First-principles data

* orthorhombic intermetallic Cr5FeRh6 (Immm): r2SCAN meta-GGA net magnetic moment μ 0.00 μB per atom
* orthorhombic yttrium chromium silicide YCrSi2 (Cmcm): r2SCAN meta-GGA net magnetic moment μ 0.00 μB per atom
* cubic scandium nickel telluride Sc12Ni6Te (Im-3): r2SCAN meta-GGA net magnetic moment μ 0.00 μB per atom
* monoclinic Pb2YSbO6 (C2/c): r2SCAN meta-GGA net magnetic moment μ 0.00 μB per atom
* orthorhombic strontium cadmium sulfide Sr2CdS3 (Pnma): r2SCAN+rVV10 net magnetic moment μ 0.00 μB per atom
* hexagonal MnGe (manganese monogermanide) (P6/mmm), (10-10) facet, 11.6 Å thick film: r2SCAN+rVV10 net magnetic moment μ 1.30 μB per atom
* TlOsO4 (I41/a): r2SCAN meta-GGA net magnetic moment μ 0.00 μB per atom
* tetragonal lanthanum titanium aluminum oxide LaTiAl2O6 (P4/mmm): HSE06 hybrid DFT net magnetic moment μ 0.10 μB per atom